{"compound": "Pt(111) deposited on SrHfO₃(001)", "method": "r2SCAN+rVV10", "interface spacing [Å]": 1.99}